First-principles data

Compound & Space group & Functional & Result \\
\hline
tetragonal Ga2Ni9Ta & P4/mmm, tetragonal & DFT (r2SCAN) & unit cell volume 136.3 Å³; number of formula units Z 1; volume per atom 11.36 Å³ \\
orthorhombic K2Mg3Na2P4Zn & Fmm2, orthorhombic & AM05 & unit cell volume (48 atoms) 1085 Å³ \\